DFT results

We ran r2SCAN meta-GGA on ReSrO4 (Ama2, No. 40) and found that its unit-cell volume is 325.7 Å³ and its number of atoms in the cell is 24.
We ran optB86b-vdW on BaZnSi (P63/mmc) and found that its unit-cell volume is 158.8 Å³ and its number of atoms in the cell is 6.
When TiGeSi (Fdd2, No. 43) is calculated with CHGNet 0.3.0 (machine-learned potential), the unit-cell volume is 364.1 Å³ and the number of formula units Z is 8.
When Sr2LiNS (P4/mmm, No. 123) is calculated with PBEsol+D3, the unit-cell volume (5 atoms) is 99.32 Å³.
We ran r2SCAN meta-GGA on SrGe7P10 (P1, No. 1) and found that its unit-cell volume (18 atoms) is 393.3 Å³.
When TiBa2PoO6 (Fm-3m, No. 225) is calculated with HSE06 hybrid DFT, the unit-cell volume (40 atoms) is 585.2 Å³.
We ran r2SCAN meta-GGA on dicopper tin trisulfide (Cu2SnS3) (Cc, No. 9) and found that its unit-cell volume is 479.5 Å³ and its number of atoms in the cell is 24.
We ran GGA-PBEsol on Sc2HfN2 (Immm) and found that its unit-cell volume is 136.4 Å³ and its number of atoms in the cell is 10.
We ran PBE+D3(BJ) on PdTa2Se6 (C2/m, No. 12) and found that its unit-cell volume is 383.7 Å³ and its number of atoms in the cell is 18.
We ran GGA-PBEsol on Zn5HgSe3Te3 (P3m1, No. 156) and found that its unit-cell volume (Z = 1) is 313.0 Å³.
We ran GGA-PBEsol on CrHfN2 (P-6, No. 174) and found that its unit-cell volume (12 atoms) is 127.3 Å³ and its volume per atom is 10.61 Å³.
We ran GGA-PBEsol on IrRu (P-6m2, No. 187) and found that its unit-cell volume (Z = 1) is 27.35 Å³ and its volume per atom is 13.68 Å³.